Calculated properties

Q: What does SCAN give for VNbMgO2F8 (space group Cm, no. 8) (remark: doubtful: it includes the strain energy of another functional's geometry)?
A: The formation energy is -3.2 eV/atom.

Task: estimate the r²SCAN result for Zn2CoY2 (space group C2/m, no. 12).
Answer: formation energy -0.3 eV/atom

Task: estimate the LAK result for GaIr2Zr (space group P4/mmm, no. 123).
Answer: formation energy -0.8 eV/atom

Task: estimate the revTPSS result for Au2Sr2GeSi (space group P4mm, no. 99) (remark: doubtful: it includes the strain energy of another functional's geometry).
Answer: formation energy -0.5 eV/atom

Q: What does MS1 give for CuCsF6 (space group R-3, no. 148)?
A: The formation energy is -1.5 eV/atom.

Task: estimate the r2SCAN+rVV10 result for Sr2GaSnSe5 (space group Cmc21).
Answer: formation energy -1.4 eV/atom

Task: estimate the BEEF-vdW result for CsRb3Ni2O4 (space group Amm2).
Answer: formation energy -1.2 eV/atom

Q: What does MACE-MPA-0 (machine-learned potential) give for CrVTiN3 (space group P3m1, no. 156)?
A: The formation energy is -1.1 eV/atom.

Task: estimate the r2SCAN+rVV10 result for TcK2I4Cl2 (space group C2/m, no. 12).
Answer: formation energy -1.2 eV/atom

Task: estimate the r²SCAN result for AuRh2Mg6 (space group P-3m1, no. 164).
Answer: formation energy -0.4 eV/atom

Q: What does PBEsol give for Heusler AlTaNi2?
A: The formation energy is -0.5 eV/atom.

Q: What does r2SCAN+rVV10 give for C26H28N6 (space group P-1, no. 2)?
A: The formation energy is 0.0 eV/atom.